Calculated properties

Ni2FeSbO6 (R3) by r²SCAN+U => atomic volume 10.5 Å^3/atom
CaTaN₂ (I4₁/amd, tetragonal) by HSE06 => atomic volume 11.8 Å^3/atom
Ca₂LaSbO₆ (P2₁/c, monoclinic) by r2SCAN => atomic volume 14.0 Å^3/atom
CeCuO₃ (R3̄c, rhombohedral) by SevenNet-l3i5 (machine-learned potential) => atomic volume 11.7 Å^3/atom